rock-salt BaO in Fm-3m by HSE06 -> calculated energy gap 3.3 eV; vs measured: band gap 4.0 eV (rocksalt)